Simulation summary

monoclinic GeNb2Te4 (space group P21/c) | r2SCAN+rVV10 | C44: 12.4 GPa | C55: 8.8 GPa | C66: 64.6 GPa | C15: -2.6 GPa | C25: 3.0 GPa | C35: 0.0 GPa